First-principles data

tetragonal LiZr$_4$N$_5$ in I4/m was studied in r2SCAN, where its shear modulus equals 160 GPa and its elastic modulus equals 391 GPa.

monoclinic arsenic(III) telluride in C2 was studied in r2SCAN+rVV10, where its shear modulus equals 11 GPa and its elastic modulus equals 28 GPa.

Zr4Pd3CuSn4 in P-43m was studied in r2SCAN, where its shear modulus equals 60 GPa and its elastic modulus equals 156 GPa.

Within r2SCAN+rVV10, Mg2AlSbN4 in I-4 is found to have a shear modulus of 77 GPa and an elastic modulus of 197 GPa.

Within r2SCAN, orthorhombic KTbCr$_2$O$_8$ in P2$_1$2$_1$2$_1$ is found to have a shear modulus of 21.3 GPa, an elastic modulus of 53.4 GPa, a Poisson's ratio of 0.25, a ρ of 4.04 g/cm3, a bulk modulus of elasticity of 35.5 GPa and a universal anisotropy factor A$_U$ of 0.20.

monoclinic Sr$_2$Ir$_2$GaSn$_3$ in Cm was studied in r2SCAN, where its shear modulus equals 34.5 GPa, its elastic modulus equals 88.4 GPa, its Poisson's ratio equals 0.28, its ρ equals 8.65 g/cm3, its bulk modulus of elasticity equals 63.4 GPa and its universal anisotropy factor A$_U$ equals 0.93.

Within r2SCAN, orthorhombic CaBi$_2$O$_6$ in Pnma is found to have a shear modulus of 57 GPa and an elastic modulus of 146 GPa.

Within r2SCAN, TaIr2Zn in I4/mmm is found to have a shear modulus of 113 GPa and an elastic modulus of 298 GPa.

Within r2SCAN, orthorhombic CuCoTiS$_4$ in Imma is found to have a shear modulus of 44.7 GPa, an elastic modulus of 118 GPa, a Poisson's ratio of 0.32, a ρ of 4.29 g/cm3, a bulk modulus of elasticity of 108 GPa and a universal anisotropy factor A$_U$ of 0.11.

Within r2SCAN, monoclinic LaTmS$_3$ in P2$_1$/m is found to have a shear modulus of 38.7 GPa, an elastic modulus of 100 GPa, a Poisson's ratio of 0.29, a ρ of 5.74 g/cm3, a bulk modulus of elasticity of 80.0 GPa and a universal anisotropy factor A$_U$ of 0.18.

Within r2SCAN, Sc3TeS in P21/m is found to have a shear modulus of 42.9 GPa, an elastic modulus of 109 GPa, a Poisson's ratio of 0.27, a ρ of 4.61 g/cm3, a bulk modulus of elasticity of 76.8 GPa and a universal anisotropy factor A$_U$ of 0.56.

CrGa2 in P4/mmm was studied in r2SCAN, where its shear modulus equals 53 GPa and its elastic modulus equals 128 GPa.

rhombohedral YInTe$_2$ in R$\bar{3}$m was studied in r2SCAN+rVV10, where its shear modulus equals 22 GPa and its elastic modulus equals 54 GPa.

Within r2SCAN, orthorhombic FeCo$_6$Al$_5$ in Cmmm is found to have a shear modulus of 122 GPa and an elastic modulus of 298 GPa.

trigonal SrZn$_2$N$_2$ in P$\bar{3}$m1 was studied in r2SCAN, where its shear modulus equals 83.1 GPa, its elastic modulus equals 203 GPa, its Poisson's ratio equals 0.22, its ρ equals 6.10 g/cm3, its bulk modulus of elasticity equals 122 GPa and its universal anisotropy factor A$_U$ equals 0.04.

Within r2SCAN, tetragonal CuAlGeS$_4$ in I$\bar{4}$ is found to have a shear modulus of 30.4 GPa, an elastic modulus of 76.1 GPa, a Poisson's ratio of 0.25, a ρ of 3.39 g/cm3, a bulk modulus of elasticity of 50.3 GPa and a universal anisotropy factor A$_U$ of 1.1. In experiments on CuAlGeS4 (tetragonal), the density is 3.35 g/cm³ (directly measured density).